Calculated properties

Within r²SCAN, HfO4Rh (space group P21/m, #11) is found to have a cell volume V of 152.8 Å³ and a number of formula units Z of 2. Rb2ZnGeTe4 (space group I-42m) was studied in optB86b-vdW, where its volume of the conventional unit cell equals 535.5 Å³, its number of formula units Z equals 2 and its volume per atom equals 33.47 Å³. Within rVV10, Se2Te (space group C2/m, #12) is found to have a volume of the conventional unit cell of 171.6 Å³ and a number of formula units Z of 2. F4O4Si3 (space group P212121, #19) was studied in r²SCAN, where its unit-cell volume equals 650.8 Å³ and its number of atoms in the cell equals 44. ordered GaP0.2As0.4Sb0.4 (space group R3m, #160) was studied in PBEsol, where its unit cell volume (hexagonal axes, 30 atoms) equals 733.1 Å³. Within r²SCAN, AgAuZr6 (space group I4/mmm, #139) is found to have a volume of the conventional unit cell (16 atoms) of 345.0 Å³. Within PBEsol, Pt2RhZn (space group Pmm2, #25) is found to have a unit cell volume of 56.99 Å³ and a number of formula units Z of 1. O8Si2SnW (space group I-4m2, #119) was studied in PBE, where its cell volume V (Z = 2) equals 265.0 Å³ and its volume per atom equals 11.04 Å³. MnZnHf2O6 (space group R3) was studied in PBE, where its volume of the conventional unit cell (hexagonal axes, 30 atoms) equals 363.0 Å³. Ca2Rh2Zn (space group Immm) was studied in BLYP, where its conventional cell volume (10 atoms) equals 210.8 Å³ and its volume per atom equals 21.08 Å³. Within r²SCAN, As3Fe5Mg (space group P4/nmm, #129) is found to have a conventional cell volume of 264.1 Å³ and a number of atoms in the cell of 18. GeNi3 (space group P63/mmc, #194) was studied in r²SCAN, where its unit cell volume (Z = 6) equals 264.5 Å³. Within SevenNet-l3i5 (machine-learned potential), ordered Si0.5Sn0.5 (space group Pmna, #53) is found to have a conventional cell volume (8 atoms) of 216.5 Å³. GaI4LiNa2 (space group I4/mmm, #139) was studied in PET-OMat-S (machine-learned potential), where its unit cell volume (16 atoms) equals 540.0 Å³. CdMg5Te6 (space group P31m, #157) was studied in r²SCAN, where its volume of the conventional unit cell equals 408.6 Å³ and its number of formula units Z equals 1. Within SevenNet-l3i5 (machine-learned potential), CdZnGe2O6 (space group R3) is found to have a volume of the unit cell (hexagonal axes) of 334.4 Å³ and a number of atoms in the cell of 30.